With r2SCAN, we obtain for Sr4AlSi3 (Pmm2) an elastic constant C44 of 29.5 GPa, an elastic constant C55 of 27.9 GPa and an elastic constant C66 of 42.3 GPa.

With r²SCAN+rVV10, we obtain for HfP2S6 (R3) an elastic constant C15 of 2.5 GPa.

Calculations on BaMgPd2Ga2 (P-3m1) with r2SCAN yield an elastic constant C11 of 122 GPa, an elastic constant C12 of 48.4 GPa, an elastic constant C13 of 35.8 GPa, an elastic constant C33 of 90.8 GPa, an elastic constant C44 of 23.5 GPa and an elastic constant C14 of 12.7 GPa.

With r²SCAN+rVV10, we obtain for C20H18N2O6 (P-1) an elastic constant C24 of -1.4 GPa, an elastic constant C25 of -2.2 GPa, an elastic constant C26 of 5.1 GPa, an elastic constant C34 of -9.2 GPa, an elastic constant C35 of -4.2 GPa and an elastic constant C36 of 6.9 GPa.